tetragonal nickel indium antimonide (Ni₆InSb) (P4/mmm) was studied in r²SCAN, where its unit-cell volume (Z = 1) equals 100.4 Å³.
monoclinic scandium indium oxide (ScInO₃) (C2/m) was studied in vdW-DF-cx, where its cell volume equals 256.0 Å³ and its number of atoms in the cell equals 20.
hexagonal tungsten molybdenum oxide (WMoO₄) (P6̄m2) was studied in r2SCAN+D3(BJ)-ATM, where its unit cell volume equals 68.79 Å³ and its number of formula units Z equals 1.
Within r²SCAN, LuZr2N3 (P-3m1) is found to have a cell volume V of 74.34 Å³ and a number of atoms in the cell of 6.
Within PET-OMat-S (machine-learned potential), trigonal magnesium cadmium mercury sulfide (MgCd₂HgS₄) (P3m1) is found to have a volume of the conventional unit cell of 204.5 Å³ and a number of atoms in the cell of 8.
tetragonal intermetallic Ti₂Rh₂In (P4/mbm) was studied in r²SCAN, where its unit cell volume (10 atoms) equals 162.7 Å³.
orthorhombic indium sulfide (InS) (Pnnm) was studied in PBEsol (remark: doubtful: it relaxed to a cell whose proportions differ from the given one's by over 8%), where its volume of the unit cell (8 atoms) equals 184.6 Å³.
hexagonal zirconium cobalt silicide (ZrCoSi) (P6₃mc) was studied in PET-OMat-S (machine-learned potential), where its cell volume (6 atoms) equals 91.36 Å³.
orthorhombic GaB₄P₄Sb (Imm2) was studied in HISS, where its unit cell volume (Z = 2) equals 283.0 Å³.
cubic intermetallic V₃W (Fm3̄m) was studied in r²SCAN, where its unit cell volume equals 222.3 Å³ and its number of formula units Z equals 4.
Within PET-OMat-S (machine-learned potential), rhombohedral sodium cadmium iodide (NaCdI₃) (R3̄) is found to have a unit-cell volume (hexagonal axes) of 1148 Å³, a number of atoms in the cell of 30 and a volume per atom of 38.26 Å³.
Within r²SCAN, Ti5TaOs4 (P4/mmm) is found to have a volume of the conventional unit cell of 151.5 Å³ and a number of atoms in the cell of 10.
Within r²SCAN, trigonal intermetallic Rh₂Au (P3̄m1) is found to have a cell volume (Z = 1) of 45.00 Å³.
GdAgAl3 (I4mm) was studied in r²SCAN, where its unit-cell volume equals 198.0 Å³ and its number of atoms in the cell equals 10.
tetragonal Cd₂SnSiAs₄ (I4̄2m) was studied in PET-MAD-S 1.6 (machine-learned potential), where its unit cell volume equals 418.4 Å³ and its number of atoms in the cell equals 16.
tetragonal intermetallic PdAu₂In (I4̄m2) was studied in LAK, where its cell volume (8 atoms) equals 152.1 Å³.
Sr4InAu3N4 (I4mm) was studied in SevenNet-0 (machine-learned potential), where its volume of the conventional unit cell (Z = 2) equals 472.5 Å³.
Within PET-OMat-S (machine-learned potential), Ir6Fe3Ni5 (Amm2) is found to have a unit cell volume (Z = 2) of 355.8 Å³.
Within PBE, Tl3Cl2I (P-6m2) is found to have a unit cell volume (6 atoms) of 225.4 Å³.
Within MACE-MPA-0 (machine-learned potential), osbornite (TiN) is found to have a volume of the conventional unit cell (8 atoms) of 76.22 Å³.
Within PBE, cubic KTaO₃ is found to have a volume of the unit cell of 65.02 Å³ and a number of atoms in the cell of 5.
Within r²SCAN, CeSbTe (P4/nmm) (remark: doubtful: the cell isn't fully relaxed) is found to have a conventional cell volume of 182.7 Å³ and a number of formula units Z of 2.
Within r²SCAN, monoclinic cesium thallium plutonium oxide (Cs₄TlPu₃O₁₂) (C2/m) is found to have a unit cell volume (40 atoms) of 719.2 Å³ and a volume per atom of 17.98 Å³.
hexagonal intermetallic Zr₃Pt₂In₃ (P6̄2m) was studied in r²SCAN, where its unit-cell volume equals 164.6 Å³ and its number of formula units Z equals 1.